Simulation summary

ordered Si0.5Ge0.5 in R-3m, no. 166 by PBEsol on HSE06 bands with spin–orbit coupling (remark: doubtful) → hole mobility at 300 K (mean over directions) 3622 cm²/(V s), hole mobility at 300 K (in the basal plane) 4963 cm²/(V s), hole mobility at 300 K (along c) 940.8 cm²/(V s), hole mobility at 300 K (in the strained plane, on average) 4963 cm²/(V s), hole mobility at 300 K (normal to the strained plane) 940.8 cm²/(V s)
YZnPO in P4/nmm by PBEsol on HSE06 bands with spin–orbit coupling → hole mobility at 300 K (mean over directions) 32.39 cm²/(V s), hole mobility at 300 K (in the basal plane) 42.32 cm²/(V s), hole mobility at 300 K (along c) 12.52 cm²/(V s)